Calculated properties

| Formula | Symmetry | Case | Functional | Remark | Result |
|---|---|---|---|---|---|
| ilmenite-type zinc metagermanate | - | under biaxial strain of -1.2% in the (0001) plane | r2SCAN | - | energy difference ΔE with respect to the unstrained lattice 4.279 meV per atom; average in-plane stress (σ_xx + σ_yy)/2 (tensile > 0) -5.865 GPa |
| Ba5In6O14 | Cmc21 | temperature: 300, mass of: In, mass: 69.7 | Boltzmann equation in r2SCAN, with In's mass set to 69.7 | - | mean phonon Γ/ω at 300 K (r2SCAN BTE, atomic mass of one species altered) 8.55 % |
| monoclinic BaGe2Br6 | C2/m | - | r2SCAN+rVV10 | - | principal EFG component V_zz at the Ba site -1.00 ×10²¹ V/m²; η_Q(Ba) 0.68; size of the Ba NMR quadrupolar coupling C_Q 5.68 MHz; maximum barium nuclear quadrupole resonance (NQR) frequency 3.05 MHz; principal EFG component V_zz at the Ge site -6.25 ×10²¹ V/m²; η_Q(Ge) 0.10 |
| CaGe(BO3)2 | R-3 | at 600 K | r2SCAN | - | phonon thermal conductivity (κ_ph) 6.4 W/(m K); k_L (no isotope scattering) 6.5 W/(m K); lattice thermal conductivity at a crystallite size of 100 nm 5.0 W/(m K); thermal diffusivity of the lattice 1.8 mm²/s; ρc_v 3.47 MJ/(m³ K); anharmonic linewidth/frequency (heat-capacity-weighted, %) 2.3 |
| triclinic BaLa2(TeO6)(O2) | P-1 | - | r2SCAN | - | electron density-of-states effective mass 0.72 mₑ; N_c at 300 K 1.5e+19 per cm³; CB1–CB2 separation 1.45 eV; valence-band hole effective mass 5.5 mₑ; valence-band density-of-states effective mass 5.6 mₑ; effective density of states in the valence band at 300 K 3.3e+20 per cm³ |
| triclinic PrTi6Sb7O24 | P1 | - | r2SCAN | - | compression modulus 65 GPa |
| ScZr7 | Fm-3m | - | r2SCAN | - | principal EFG component V_zz at the Sc site 0.00 ×10²¹ V/m² |
| BiAlO4 | Cmmm | (010) surface, ending in O over BiAlO2, from the bulk band edges | r2SCAN | - | surface ionization energy 8.07 eV |
| monoclinic As2Te3(001)/rhombohedral Bi2Se3(0001) | - | - | r2SCAN+rVV10 | - | W_sep 0.28 J/m^2; minimum interfacial distance 3.21 angstrom |
| monoclinic antimony pentafluoride | C2/c | - | r2SCAN+rVV10 | - | Sb phonon band center 234 cm-1; F phonon band center 329 cm-1 |
| orthorhombic Ba2LaCu2NbO8 | Ima2 | - | r2SCAN+U | - | volumetric mass density 6.64 g/cm³; signed distance to the hull of all other phases (positive above) -18 meV per atom |
| hexagonal Co2Ta9S6 | P-62m | - | r2SCAN + SOC | - | Co orbital magnetic moment (spin quantization axis along c) 0.050 μB; orbital moment μ_L of Co for spins parallel to the a axis 0.063 μB |
| orthorhombic ZnGaAlO4 | Imma | V(Ga) center, under the most favorable growth conditions for the defect | r2SCAN with HSE06 band edges | - | energy of formation for net charge -2 with the electron chemical potential at the VBM 9.36 eV; energy of formation for net charge -3 with the electron chemical potential at the VBM 12.34 eV |
| La6Sn3O2 | I4/mmm | - | r2SCAN | - | frequency of the lowest Γ-point optical mode (negative values denote imaginary frequencies) 41.87 cm-1 |
| monoclinic Ni7Si8 (001) surface | P2/m | terminated by Si over Ni | r2SCAN | - | E_vac − E_F 4.57 eV |
| rhombohedral Sr7Nb6O21 (10-11) surface | R-3 | terminated by SrO2 over SrO (out of SrO2) and NbO2 | r2SCAN | - | E_vac − E_F 2.45 eV |
| monoclinic TaGa2F8 | C2/m | - | r2SCAN+rVV10 | - | frequency of the lowest Γ-point optical mode (negative values denote imaginary frequencies) -71.90 cm-1 |
| triclinic Sr2CrN3 | P-1 | O(N) center, site multiplicity 2, Wyckoff letter i, coordinates 0.4, 0.84, 0.91 | r2SCAN with HSE06 band edges | further charges may be stable | full width at half maximum of the emission band at 300 K for hole capture at charge 0 0.45 eV |
| orthorhombic BaPd3Si | Imma | - | r2SCAN | - | mean ε2 over 800–2500 nm (interband only, no Drude term) 18 |
| monoclinic Ni4Cu2Zn | C2/m | - | r2SCAN | metallic, and in good metals electrons carry most of the heat | ratio of bulk modulus to shear modulus 2.54; longitudinal sound velocity v_L 5.59 km/s; transverse wave speed c_T 2.84 km/s; Debye sound velocity v_D 3.18 km/s; Debye temperature 426 K; theoretical minimum κ_L 1.3 W/(m K) |
| LaNiAuGa2 | P4/nmm | - | r2SCAN | - | ΔE_f -0.66 eV per atom |
| monoclinic Ti2TaS6 | C2/m | - | r2SCAN+rVV10 | - | Fermi-level DOS including spin-orbit effects 0.36 per eV per atom; cohesive energy including spin-orbit coupling 5.41 eV per atom |
| orthorhombic Mg2MnVN4 | Pmn21 | - | r2SCAN | - | principal EFG component V_zz at the Mg site 0.99 ×10²¹ V/m²; η_Q(Mg) 0.69; size of the Mg NMR quadrupolar coupling C_Q 4.74 MHz; maximum magnesium nuclear quadrupole resonance (NQR) frequency 1.32 MHz; principal EFG component V_zz at the Mn site 4.86 ×10²¹ V/m²; η_Q(Mn) 0.65 |
| orthorhombic YbOs2Al10 | Cmcm | - | r2SCAN | - | mean ε2 over 800–2500 nm (interband only, no Drude term) 29 |